- NaAlS2 (C2): DFT (PBEsol) volume of the conventional unit cell 519.5 Å³, number of atoms in the cell 16
- ordered Ti3Mo0.5W0.5Ge2 (C2/m, #12): DFT (PBEsol) volume of the conventional unit cell (24 atoms) 363.3 Å³
- FePt2Ni (P4/mmm, #123): MACE-MPA-0 (machine-learned potential) volume of the conventional unit cell 55.12 Å³, number of atoms in the cell 4
- La2MgO4 (P42/ncm): r2SCAN meta-GGA volume of the conventional unit cell (Z = 4) 385.8 Å³, volume per atom 13.78 Å³
- RuHg7As8P8 (P1): r2SCAN+rVV10 volume of the conventional unit cell (24 atoms) 564.0 Å³, volume per atom 23.50 Å³
- TaWC2 (R-3m, #166): PET-OMat-S (machine-learned potential) volume of the conventional unit cell (hexagonal axes) 130.2 Å³, number of atoms in the cell 12
- Sr5Cu2O8 (I4/mmm, #139): r2SCAN+U volume of the conventional unit cell (30 atoms) 424.5 Å³
- NdHg3 (Pm-3m, #221): DFT (PBE) volume of the conventional unit cell (4 atoms) 104.4 Å³, volume per atom 26.09 Å³
- MoRuNiAl (F-43m): rMS-RPBEl volume of the conventional unit cell 216.8 Å³, number of formula units Z 4
- Zn5S2Se2Te (I-4m2, #119): DFT (PBEsol) volume of the conventional unit cell 442.1 Å³, number of formula units Z 2
- germanium oxide (GeO2) (I4_1/amd, #141): DFT (PBEsol) volume of the conventional unit cell 250.1 Å³, number of formula units Z 4
- SrMg4Sc (F-43m): AM05 volume of the conventional unit cell 636.5 Å³, number of atoms in the cell 24
- PdZr6N4 (Cmcm): r2SCAN meta-GGA volume of the conventional unit cell 632.3 Å³, number of atoms in the cell 44
- lead molybdenum oxide (PbMoO4) (P2_1/c, #14): r2SCAN meta-GGA volume of the conventional unit cell (48 atoms) 669.1 Å³
- CaIrF6 (R-3, #148): r2SCAN meta-GGA volume of the conventional unit cell (hexagonal axes, 24 atoms) 358.8 Å³
- Ag2MoCl4 (P4/mcc): r2SCAN+U+rVV10 volume of the conventional unit cell (Z = 2) 338.4 Å³, volume per atom 24.17 Å³
- Ag2Al2Te3S (C2): r2SCAN+rVV10 volume of the conventional unit cell (16 atoms) 442.4 Å³
- TiPd5Si (P4/mmm, #123): r2SCAN+rVV10 volume of the conventional unit cell (Z = 1) 103.5 Å³
- Sr2Bi2O7 (Imma, #74): r2SCAN meta-GGA volume of the conventional unit cell 666.6 Å³, number of formula units Z 4
- GaAlO3 (R3c): B1WC volume of the conventional unit cell (hexagonal axes, Z = 6) 267.8 Å³
- Cs6Tl4Ca5Br20 (P1): r2SCAN+rVV10 volume of the conventional unit cell (Z = 1) 1363 Å³
- Mn6Ru2Ag (I4/mmm): r2SCAN meta-GGA volume of the conventional unit cell (18 atoms) 258.5 Å³
- C11H16N3O8P (P-1, #2): r2SCAN+rVV10 volume of the conventional unit cell (Z = 2) 728.5 Å³, volume per atom 9.340 Å³
- SiGe (Imm2): DFT-LDA volume of the conventional unit cell 247.2 Å³, number of formula units Z 6
- SnCdHg3S5 (R3m): DFT (PBEsol) volume of the conventional unit cell (hexagonal axes) 796.4 Å³, number of atoms in the cell 30, volume per atom 26.55 Å³
- SrZnAl2S5 (I4/mcm): r2SCAN meta-GGA volume of the conventional unit cell (Z = 4) 726.1 Å³, volume per atom 20.17 Å³
- Ca8Hf3GeO16 (P21/m): r2SCAN meta-GGA volume of the conventional unit cell 731.9 Å³, number of formula units Z 2
- ZrTa2B4 (Immm, #71): DFT (PBE) volume of the conventional unit cell 152.2 Å³, number of atoms in the cell 14
- ordered Al0.25In0.75Sb0.25As0.75 (Pm, #6): r2SCAN meta-GGA volume of the conventional unit cell (8 atoms) 228.0 Å³
- NaCl-type cadmium(II) selenide: PBEsol+D3(BJ) volume of the conventional unit cell 172.5 Å³, number of formula units Z 4
- Y6PtZn5 (Cmmm): PET-MAD-S 1.6 (machine-learned potential) volume of the conventional unit cell 535.3 Å³, number of formula units Z 2
- CaAl2GeO6 (C2, #5): r2SCAN meta-GGA volume of the conventional unit cell 438.0 Å³, number of atoms in the cell 40